Calculated properties

When MnNaO₄V (Pnma, No. 62) is calculated with r²SCAN+U, the root-mean-square displacement of Na along one axis at 0 K is 0.069 Å, the root-mean-square displacement of Mn along one axis at 0 K is 0.050 Å, the root-mean-square displacement of V along one axis at 0 K is 0.039 Å and the root-mean-square displacement of O along one axis at 0 K is 0.063 Å. We ran r²SCAN+rVV10 on KPSn (P6₃mc, No. 186) and found that its electron DOS effective mass is 1.3 m0, its 300 K effective density of conduction-band states NC is 3.9e+19 cm^-3, its E_CB2 − E_CB1 is 0.28 eV, its hole effective mass mh* is 0.50 m0, its density of states effective mass of holes is 1.4 m0 and its VB effective density of states at 300 K is 4.2e+19 cm^-3. When Al₈Ir₂Pd (Immm, No. 71) is calculated with DFT (r2SCAN), the DOS at the Fermi level is 0.23 per eV per atom. We ran hybrid DFT (HSE06) on T2-Al₂C₂Mg (P-3m1, No. 164) and found that its ion-clamped dielectric constant is 7.14, its index of refraction (n) is 2.67, its optical anisotropy Δn is 0.176, its sub-gap reflectivity R is 0.207 and its αel is 9.14 Å³ per formula unit. We ran DFT (r2SCAN) on AcNiZn (P-6m2, No. 187) and found that its nearest-neighbour Ni–Zn distance is 2.49 Å and its nearest-neighbour Ac–Ni distance is 3.26 Å. When GaInV₄ (C2/m, No. 12) is calculated with DFT (PBEsol), the ΘD (elastic) is 475.1 K. We ran DFT (r2SCAN) on As₂BaMgSr (Cmc2₁, No. 36) (at 2 GPa) and found that its softest optical mode frequency at q = 0 (negative if unstable) is 67.13 1/cm, its relative permittivity εr (electronic contribution, averaged over directions) is 7.819 and its polarization-averaged long-wavelength refractive index is 2.796. When Li on Mg's site in SrMg2Sb2 (P-3m1) (in the growth that favours it most) is calculated with r²SCAN+rVV10 with HSE06 band edges, the defect formation energy at mid-gap is -0.05 eV. When Pd₄Sc₃ (R-3, No. 148) is calculated with Meep, on r²SCAN, the WGP extinction ratio at 365 nm is 27.8 dB and the WGP transmittance at 365 nm is 65 %. We ran r²SCAN+D3(BJ) on a freestanding sheet of S₄Sb₆Te₅ (C2/m, No. 12) (2 layers) and found that its valence band maximum below the vacuum level is 5.33 eV. We ran r²SCANh on GaHgO₂ (C2/m, No. 12) and found that its computed band gap is 0.18 eV. When YAgCr2O8 (I-4m2) is calculated with DFT (r2SCAN), the main component Vzz of the EFG tensor at Ag is 0.27 ×10²¹ V/m², the silver electric field gradient (EFG) asymmetry parameter is 0.00, the main component Vzz of the EFG tensor at Y is 2.46 ×10²¹ V/m² and the yttrium electric field gradient (EFG) asymmetry parameter is 0.00. We ran r²SCAN+rVV10 on Al₃Pt (P6₃/mmc, No. 194) and found that its E_f is -0.50 eV/atom. When In3AlAs3P (R3m) is calculated with PET-MAD-S 1.6 (machine-learned potential), the average volume per atom is 26.3 Å^3/atom. We ran DFT (r2SCAN) on YMn2C2 (I4/mmm) (spins alternating (110) planes) and found that its average volume per atom is 11.6 Å^3/atom. When valence-band holes in Cu₃NbSTe₃ (R3m, No. 160) is calculated with HSE06+SOC, the 300 K Seebeck coefficient when doped to 1e+18 carriers per cubic centimeter is 378 μV/K, the 300 K Seebeck coefficient when doped to 1e+19 carriers per cubic centimeter is 188 μV/K and the 300 K Seebeck coefficient when doped to 1e+20 carriers per cubic centimeter is 58 μV/K.